Computed values

With optB86b-vdW, we obtain for AuGe2 (Pbca) a cell volume V (12 atoms) of 237.4 Å³.
With SevenNet-0 (machine-learned potential), we obtain for TiSiC2 (P63mc) a cell volume V (Z = 2) of 92.77 Å³.
Calculations on Pd₂Ga₂Ge (P3̄m1, no. 164) with DFT-LDA yield a cell volume V (5 atoms) of 79.68 Å³.
Calculations on Mg2CdHgTe4 (Pm) with SevenNet-0 (machine-learned potential) yield a cell volume V of 293.3 Å³, a number of formula units Z of 1 and a volume per atom of 36.66 Å³.
Calculations on TiNiCuSn (F4̄3m, no. 216) with r²SCAN yield a cell volume V (Z = 4) of 231.0 Å³ and a volume per atom of 14.44 Å³.
With r2SCAN+rVV10, we obtain for Bi7TiSb24S48 (Cm) a cell volume V of 3957 Å³ and a number of atoms in the cell of 160.
With DFT-LDA, we obtain for MgBeSi₂P₄ (I4̄, no. 82) a cell volume V of 291.7 Å³, a number of formula units Z of 2 and a volume per atom of 18.23 Å³.
Calculations on GaSiBO₅ (Cmcm, no. 63) with r²SCAN yield a cell volume V of 296.0 Å³, a number of atoms in the cell of 32 and a volume per atom of 9.250 Å³.